DFT results

compound & space group & method & result \\
\hline
elpasolite F$_6$HoKRb$_2$ & Fm$\bar{3}$m, No. 225 & r2SCAN & minimum Ho–F interatomic distance 2.14 angstrom; minimum K–F interatomic distance 2.50 angstrom; minimum Rb–F interatomic distance 3.29 angstrom \\
Br$_6$CdRb$_2$Tl$_2$ & C2/m, No. 12 & r2SCAN+rVV10 & minimum Cd–Br interatomic distance 2.80 angstrom; minimum Tl–Br interatomic distance 3.22 angstrom; minimum Rb–Br interatomic distance 3.36 angstrom \\
Au$_6$InY$_2$ & P$\bar{3}$m1, No. 164 & r2SCAN & minimum Au–In interatomic distance 2.71 angstrom; minimum Y–Au interatomic distance 3.09 angstrom \\
AlMo$_2$V$_3$ & P4/mmm, No. 123 & r2SCAN & minimum V–Mo interatomic distance 2.60 angstrom; minimum V–Al interatomic distance 2.70 angstrom \\
aluminum oxide chloride (AlOCl) & Pmmn, No. 59 & r2SCAN+rVV10 & minimum Al–O interatomic distance 1.86 angstrom; minimum Al–Cl interatomic distance 2.29 angstrom \\
Rh$_6$Y$_5$Zn & Immm, No. 71 & r2SCAN & minimum Y–Rh interatomic distance 2.76 angstrom; minimum Rh–Zn interatomic distance 2.85 angstrom \\
Mg$_{30}$NiO$_{32}$V & P4/mmm, No. 123 & r2SCAN+U & minimum Mg–O interatomic distance 2.07 angstrom; minimum Ni–O interatomic distance 2.07 angstrom; minimum V–O interatomic distance 2.13 angstrom \\
BiHgIn$_2$ & Fm$\bar{3}$m, No. 225 & r2SCAN+rVV10 & minimum Hg–In interatomic distance 3.30 angstrom; minimum In–Bi interatomic distance 3.30 angstrom \\
Mg4NiPt2 & R-3m & r2SCAN & minimum Mg–Pt interatomic distance 2.62 angstrom; minimum Mg–Ni interatomic distance 2.69 angstrom \\
CaLa$_2$Pd$_9$ & R$\bar{3}$m, No. 166 & r2SCAN & nearest-neighbour Pd–Pd distance 2.68 angstrom; minimum La–Pd interatomic distance 3.05 angstrom; minimum Ca–Pd interatomic distance 3.12 angstrom \\
niobium trisulphide (NbS$_3$) & Cmcm, No. 63 & r2SCAN+rVV10 & nearest-neighbour S–S distance 2.32 angstrom; minimum Nb–S interatomic distance 2.51 angstrom \\
Sc$_4$Se$_6$Y & Cmcm, No. 63 & r2SCAN & minimum Sc–Se interatomic distance 2.70 angstrom; minimum Y–Se interatomic distance 2.84 angstrom \\
Rb2MoO3(SeO3) & Pnma & r2SCAN & minimum Se–O interatomic distance 1.65 angstrom; minimum Mo–O interatomic distance 1.74 angstrom; minimum Rb–O interatomic distance 2.90 angstrom \\
yttrium hypocarbide (Y$_2$C) & P6$_3$/mmc, No. 194 & r2SCAN & minimum Y–C interatomic distance 2.47 angstrom \\
InPt$_3$ & P6$_3$/mmc, No. 194 & r2SCAN & nearest-neighbour Pt–Pt distance 2.80 angstrom; minimum Pt–In interatomic distance 2.85 angstrom \\
In$_2$Te$_8$Zn$_5$ & I$\bar{4}$m2, No. 119 & r2SCAN+rVV10 & minimum Zn–Te interatomic distance 2.61 angstrom; minimum In–Te interatomic distance 2.76 angstrom \\
C$_8$H$_6$ClN$_3$O & P$\bar{1}$, No. 2 & r2SCAN+rVV10 & minimum H–N interatomic distance 1.03 angstrom; minimum C–H interatomic distance 1.08 angstrom; minimum C–O interatomic distance 1.24 angstrom; minimum C–N interatomic distance 1.30 angstrom; nearest-neighbour C–C distance 1.38 angstrom; nearest-neighbour N–N distance 1.38 angstrom \\
Cr$_3$Nb$_5$Se$_{20}$ & Pm, No. 6 & r2SCAN+rVV10 & nearest-neighbour Se–Se distance 2.35 angstrom; minimum Nb–Se interatomic distance 2.43 angstrom; minimum Cr–Se interatomic distance 2.48 angstrom \\
FrAtCl2 & R-3m & r2SCAN+rVV10 & minimum At–Cl interatomic distance 2.63 angstrom; minimum Fr–Cl interatomic distance 3.65 angstrom \\
Rh$_5$Sc$_2$Te & Pbam, No. 55 & r2SCAN & minimum Rh–Te interatomic distance 2.65 angstrom; minimum Sc–Rh interatomic distance 2.67 angstrom \\
MgZr3NiIr2Al2 & Amm2 & r2SCAN & minimum Ni–Al interatomic distance 2.43 angstrom; minimum Mg–Ni interatomic distance 2.57 angstrom; minimum Zr–Ir interatomic distance 2.73 angstrom; minimum Zr–Ni interatomic distance 2.76 angstrom \\
K3BaCe2O6 & C2/m & r2SCAN+U & minimum Ce–O interatomic distance 2.36 angstrom; minimum Ba–O interatomic distance 2.67 angstrom; minimum K–O interatomic distance 2.69 angstrom \\
vanadium antimonate (VSbO$_4$) & P2$_1$/c, No. 14 & r2SCAN & minimum Sb–O interatomic distance 1.98 angstrom; minimum V–O interatomic distance 1.99 angstrom \\
FeIrCuGa & F-43m & r2SCAN & minimum Fe–Cu interatomic distance 2.57 angstrom; minimum Fe–Ir interatomic distance 2.57 angstrom; minimum Ir–Ga interatomic distance 2.57 angstrom \\